Calculations on rhombohedral BaZrB2O6 (R-3c) with r²SCAN+rVV10 yield a unit cell volume (hexagonal axes) of 778.2 Å³, a number of formula units Z of 6 and a volume per atom of 12.97 Å³.
Calculations on Cu3Au-type Pt3Ti with r2SCAN yield a unit cell volume (4 atoms) of 60.64 Å³ and a volume per atom of 15.16 Å³.
With MS-PBEl, we obtain for orthorhombic Ir5Nb3 (Amm2) a unit cell volume (16 atoms) of 242.1 Å³.
With r²SCAN+rVV10, we obtain for triclinic WMgNa4O6 (P-1) a unit cell volume of 267.8 Å³ and a number of formula units Z of 2.
Calculations on cubic IrMnZrGe (F-43m) with PBEsol yield a unit cell volume (16 atoms) of 233.2 Å³.
Calculations on triclinic InAu2AsSe4 (P1) with r²SCAN+rVV10 yield a unit cell volume of 202.6 Å³ and a number of atoms in the cell of 8.
With r2SCAN, we obtain for C6H4BO2Br (C2/c) a unit cell volume (56 atoms) of 709.5 Å³ and a volume per atom of 12.67 Å³.
Calculations on tetragonal PtLaGeN (P4/nmm) with PET-OMat-S (machine-learned potential) yield a unit cell volume (Z = 2) of 142.7 Å³.
Calculations on trigonal Ir2Sr4O9 (P-3m1) with r2SCAN yield a unit cell volume of 218.9 Å³ and a number of formula units Z of 1.
With r²SCAN+SOC, we obtain for rhombohedral NbTa5 (R-3m) a unit cell volume (hexagonal axes, 18 atoms) of 333.5 Å³.
With r²SCAN+U, we obtain for rhombohedral In2Fe4O9 (R-3c) a unit cell volume (hexagonal axes) of 1027 Å³ and a number of formula units Z of 6.
Calculations on cubic AlNiTi6 (Pm-3) with r²SCAN+rVV10 yield a unit cell volume of 124.6 Å³, a number of formula units Z of 1 and a volume per atom of 15.57 Å³.